Simulation summary

AFQMC on the volume (with the RPA's size correction) run on ScInSe₂ (space group R3̄m) finished: bulk modulus by AFQMC = 52.4 GPa, volume by AFQMC = 25.34 Å³ per atom, correction by AFQMC to the volume = 1.3 %
AFQMC on the volume (with the RPA's size correction) run on RbNaCdO₂ (space group C2/c) finished: bulk modulus by AFQMC = 49.6 GPa, volume by AFQMC = 17.89 Å³ per atom, correction by AFQMC to the volume = -0.4 %